Compound & Space group & Theory & Remark & Result \\
\hline
SrCu2Ga3 & P6/mmm & DFT (r2SCAN) & - & energy above hull (E$_{hull}$) 43 meV per atom; atomisation energy per atom 3.34 eV per atom; DOS at the Fermi level 0.26 per eV per atom; bare electronic specific heat coefficient γ 3.72 mJ/(mol K²); theoretical density 6.69 g/cc \\
tetragonal ordered Sn$_{0.25}$Ge$_{0.5}$Si$_{0.25}$ & I-42d & DFT (r2SCAN) & - & phonon entropy S$_{ph}$(50 K) 3.6 J/(mol K); phonon entropy S$_{ph}$(100 K) 10.4 J/(mol K); phonon entropy S$_{ph}$(200 K) 22.3 J/(mol K); phonon entropy S$_{ph}$(298 K) 30.9 J/(mol K); phonon entropy S$_{ph}$(600 K) 47.4 J/(mol K); phonon entropy S$_{ph}$(1000 K) 59.9 J/(mol K) \\
orthorhombic BaNi$_2$In & Pmma & DFT (r2SCAN) & - & energy above hull (E$_{hull}$) 137 meV per atom; atomisation energy per atom 3.59 eV per atom; DOS at the Fermi level 0.77 per eV per atom; bare electronic specific heat coefficient γ 7.28 mJ/(mol K²); theoretical density 6.96 g/cc \\
monoclinic calcium metatantalate (CaTa$_2$O$_6$) & C2/m & DFT (PBEsol) & - & mean electronic dielectric constant ε$_∞$ 4.028; directionally averaged linear coefficient of thermal expansion (CTE) at 300 K 4.858 ppm/°C; Grüneisen parameter at 300 K 0.629; C$_P$(T = 300 K) 171.27 J/(mol K); entropy S at T = 298.15 K 185.67 J/(mol K); polarization-averaged long-wavelength refractive index 2.007 \\
amorphous Al62.5Cu25Fe12.5 & - & DFT (r2SCAN) & a learned potential made the glass; some cells are partly ordered & lattice vibrational entropy at 300 K 3.34 k_B per atom; zero-point energy 41.3 meV per atom \\
a-SiMgO$_x$ (Si:Mg = 90:10) & - & r²SCAN+rVV10 & a learned potential made the glass & lattice vibrational entropy at 300 K 1.71 k_B per atom; zero-point energy 103 meV per atom \\
orthorhombic YCu$_5$Zn$_7$ & Imm2 & DFT (r2SCAN) & - & energy above hull (E$_{hull}$) 20 meV per atom; atomisation energy per atom 2.82 eV per atom; DOS at the Fermi level 0.46 per eV per atom; bare electronic specific heat coefficient γ 14.0 mJ/(mol K²); theoretical density 7.85 g/cc \\
Zr–Ta–Si metallic glass (60 at.% Zr, 34 at.% Ta and 6 at.% Si) & - & DFT (r2SCAN) & a learned potential made the glass & DOS at the Fermi level 1 per eV per atom; bare Sommerfeld coefficient 2.9 ×10⁻⁴ k_B/K per atom \\
MgTiRhAl & F-43m & DFT (PBEsol) & - & lowest zone-center optical phonon frequency (negative if imaginary) 180.2 cm-1; mean electronic dielectric constant ε$_∞$ 23.63; directionally averaged linear coefficient of thermal expansion (CTE) at 300 K 10.60 ppm/°C; Grüneisen parameter at 300 K 1.810; C$_P$(T = 300 K) 90.08 J/(mol K); entropy S at T = 298.15 K 101.96 J/(mol K) \\
MgIr5 & R32 & DFT (r2SCAN) & - & energy above hull (E$_{hull}$) 95 meV per atom; atomisation energy per atom 6.32 eV per atom; DOS at the Fermi level 1.17 per eV per atom; bare electronic specific heat coefficient γ 16.56 mJ/(mol K²); theoretical density 19.01 g/cc; formation energy E$_f$ calculated with spin–orbit coupling (SOC) -0.105 eV per atom \\
triclinic VN$_2$F$_4$ & P-1 & PBEsol+DMFT & - & Sommerfeld coefficient γ 20.272 mJ/(mol K²) \\
NiTe & I4/m & PBEsol+DMFT & - & Sommerfeld coefficient γ 4.178 mJ/(mol K²) \\
orthorhombic TiWAs$_2$ & Pmc2$_1$ & PBEsol+DMFT & - & Sommerfeld coefficient γ 3.352 mJ/(mol K²) \\
tetragonal Sr$_2$Pd$_4$ZnSn$_3$ & P-4m2 & DFT (r2SCAN) & - & energy above hull (E$_{hull}$) 25 meV per atom; atomisation energy per atom 3.83 eV per atom; DOS at the Fermi level 0.48 per eV per atom; bare electronic specific heat coefficient γ 11.3 mJ/(mol K²); theoretical density 7.54 g/cc; formation energy E$_f$ calculated with spin–orbit coupling (SOC) -0.706 eV per atom \\
orthorhombic TaCoSi & Cmcm & PBEsol+DMFT & - & Sommerfeld coefficient γ 5.352 mJ/(mol K²) \\
Mg8Pd2Sn3 & Cmmm & DFT (r2SCAN) & - & energy above hull (E$_{hull}$) 120 meV per atom; atomisation energy per atom 2.72 eV per atom; DOS at the Fermi level 0.29 per eV per atom; bare electronic specific heat coefficient γ 8.8 mJ/(mol K²); theoretical density 4.37 g/cc; formation energy E$_f$ calculated with spin–orbit coupling (SOC) -0.279 eV per atom \\
tetragonal Cs$_2$IrBr$_4$Cl$_2$ & I4/mmm & r²SCAN+rVV10 & - & phonon entropy S$_{ph}$(50 K) 85.5 J/(mol K); phonon entropy S$_{ph}$(100 K) 185.4 J/(mol K); phonon entropy S$_{ph}$(200 K) 319.5 J/(mol K); phonon entropy S$_{ph}$(298 K) 404.1 J/(mol K); phonon entropy S$_{ph}$(600 K) 558.0 J/(mol K); phonon entropy S$_{ph}$(1000 K) 672.3 J/(mol K) \\
hexagonal Ba$_3$MgRh$_2$O$_9$ & P6$_3$/mmc & DFT (r2SCAN) & - & energy above hull (E$_{hull}$) 0.0 meV per atom; atomisation energy per atom 5.06 eV per atom; DOS at the Fermi level 0.26 per eV per atom; bare electronic specific heat coefficient γ 9.0 mJ/(mol K²); theoretical density 6.42 g/cc \\
trigonal Ir$_2$Co$_7$Ni & P3m1 & PBEsol+DMFT & - & Sommerfeld coefficient γ 142.7 mJ/(mol K²) \\
orthorhombic ordered HfGa$_{1.5}$Al$_{1.5}$ & Pmmm & DFT (r2SCAN) & - & energy above hull (E$_{hull}$) 63 meV per atom; atomisation energy per atom 4.39 eV per atom; DOS at the Fermi level 0.41 per eV per atom; bare electronic specific heat coefficient γ 3.92 mJ/(mol K²); theoretical density 8.05 g/cc; formation energy E$_f$ calculated with spin–orbit coupling (SOC) -0.384 eV per atom \\
TiV3Pd12 & P4/mmm & DFT (r2SCAN) & - & energy above hull (E$_{hull}$) 0.0 meV per atom; atomisation energy per atom 4.62 eV per atom; DOS at the Fermi level 0.49 per eV per atom; bare electronic specific heat coefficient γ 18.2 mJ/(mol K²); theoretical density 10.46 g/cc \\
rhombohedral TiWCo$_9$Cu & R3m & PBEsol+DMFT & - & Sommerfeld coefficient γ 108.34 mJ/(mol K²) \\
WSi & P4/nmm & PET-OMAD-S (machine-learned potential) & - & entropy S at T = 298.15 K 51.62 J/(mol K) \\
triclinic SrGe$_2$O$_5$ & P-1 & DFT (r2SCAN) & - & C$_v$(50 K) 19.2 J/(mol K); C$_v$(100 K) 57.6 J/(mol K); C$_v$(200 K) 115.2 J/(mol K); C$_v$(298 K) 147.2 J/(mol K); C$_v$(600 K) 182.4 J/(mol K); C$_v$(1000 K) 192.8 J/(mol K) \\